According to r2SCAN, tetragonal K2MgCl4 (I4/mmm) has an electronic contribution to the dielectric constant from r2SCAN of 2.47.
According to PBE, trigonal Ga2AlN3 (P3m1) ((0001) plane strained biaxially by +3%, remaining dimensions unchanged) has a directionally averaged hole effective mass (harmonic mean) of 0.445 m_0, an E_strained − E_unstrained of 26.51 meV atom⁻¹ and an average in-plane stress (tensile positive) of 12.05 GPa.
At the vdW-DF-cx level, rhombohedral Sb (R-3m) (biaxially strained by -2% in the (0001) plane) shows an E_strained − E_unstrained of 7.238 meV atom⁻¹ and an average in-plane stress (tensile positive) of -1.658 GPa.
At the optB88-vdW level, rhombohedral TaWMoC2 (R3m) shows a density of states N(E) averaged over approximately EF ± 0.2 eV of 0.537 states/eV per atom.
According to PBEsol, cristobalite-type BPO4 (I-4) (biaxially strained by +1% in the (110) plane) has a Voigt–Reuss–Hill shear modulus of 59.69 GPa, a Young's modulus (Voigt–Reuss–Hill average) of 130.8 GPa, an E_strained − E_unstrained of 1.001 meV atom⁻¹, an average in-plane stress (tensile positive) of 1.653 GPa and a νH of 0.096.
At the r2SCAN+rVV10 level, K6PdTe2 (P-6) shows a crystallographic density Dx of 2.89 g/cm³, an E_hull (compound itself excluded from the hull) of 55 meV atom⁻¹ and a cohesive energy (E_coh) of 2.42 eV atom⁻¹.
At the r2SCAN level, tetragonal RbPt4Ge3 (P4/mmm) shows a 300 K resistivity of 8-nm-wide square nanowires calculated with the r²SCAN functional of 40.1 μΩ-cm.
According to VASP (PBEsol with hybrid band edges), tantalum-doped WSe2 with a dopant concentration of 10^19.4 cm⁻³, grown at 1000 °C and anion share 0.6 (remark: in holes, at the solubility limit) has a log10 of the maximum achievable doping in cm⁻³ of 20.76.
At the r2SCAN level, rhombohedral HfSiC2 (R3m) (biaxially strained by -1.2% in the (0001) plane) (remark: doubtful) shows a conduction-band effective mass of 0.63 m_0.
At the r2SCAN+D4 level, monoclinic TeCl (C2/m) shows a V/N of 30.0 Å³/atom.
At the HSE06 level, hexagonal RbLiTe (P6_3/mmc) shows a calculated VBM–CBM gap of 2.88 eV.
At the PBE level, a (010)-oriented film of SnGeO4 (approximately 7 Å thick, indexed in the unit cell of the ordered structure) shows a conduction band minimum below the vacuum level of 6.32 eV.